DFT results

According to r²SCAN, BaNb7O9 [P4/mmm] has a line resistivity at 8 nm linewidth and 300 K (square cross-section, r2SCAN with any spin-orbit coupling correction) of 47.3 micro-ohm cm, a τ_Drude (300 K, r2SCAN, SOC-corrected where applicable) of 15.8 fs, a phonon-limited resistivity at 77 K from the Ziman formula (r2SCAN, including any spin-orbit correction) of 3.21 micro-ohm cm, a r2SCAN plasma energy including any spin-orbit correction of 2.96 eV, a temperature coefficient of resistivity (TCR) due to electron-phonon scattering at 300 K of 0.413 % per K and a maximum-to-minimum directional resistivity ratio from r2SCAN with any spin-orbit coupling correction of 4.08.